- NiMnF6 (space group R-3): r2SCAN+U theoretical specific capacity for lithium insertion 114 mAh/g, mean potential for lithium intercalation 4.42 V